| compound | symmetry | theory | V/N [Å³ per atom] |
|---|---|---|---|
| Y2Rh3Si | R-3m | r²SCAN | 17 |